DFT results

Q: What does PBEsol give for the tetragonal Mn4FePtNi4(110) surface in P4mm (4.1 Å film)?
A: The net magnetic moment μ is 2.1 Bohr magnetons per atom.

Q: What does r²SCAN give for monoclinic Ag3AmF7 in Cm?
A: The μ_0M_s is 0.33 T.

Task: estimate the r²SCAN result for monoclinic SrCeSiO5 in C2/c.
Answer: convex hull distance ΔE_hull 99 meV/atom, cohesive energy E_c 6.42 eV atom⁻¹ and ρ_calc 4.69 g/cm3

Q: What does AM05 give for tetragonal Ba3Mg2Zn in P4/mmm?
A: The cell volume per atom is 35 Å^3/atom.

Task: estimate the HSE06+D3(BJ) result for GeSSe in P2.
Answer: calculated smallest direct gap 0.965 eV

Task: estimate the r²SCAN result for tetragonal NaPuMoO4(SO4) in I-4.
Answer: shortest S–O distance 1.49 angstrom, shortest Mo–O distance 1.77 angstrom, shortest Pu–O distance 2.38 angstrom and shortest Na–O distance 2.48 angstrom

Q: What does r²SCAN give for the tetragonal Hf2NiRuSb2(101) surface in I-42d (top layer HfSb, then Ru, HfSb and Ru, from the bulk band edges)?
A: The surface ionization energy is 4.2 eV.

Task: estimate the r²SCAN result for monoclinic AgHgInTe3 in Cc.
Answer: energy measured from that of the Cm ordering with an unlike-pair fraction of 71% -1.679 meV/atom